formula & space group & method & constant-pressure heat capacity at 300 K from a machine-learning potential [J/(mol K)] \\
\hline
lutetium iron boride LuFeB2 & No. 62 & a learned potential, quasi-harmonic to first order, at constant pressure, on a structure that the potential relaxed and DFT didn't & 75.6 \\
rubidium manganese fluoride Rb5Mn6F17 & No. 71 & a learned potential, quasi-harmonic to first order, at constant pressure, on a structure that the potential relaxed and DFT didn't & 644 \\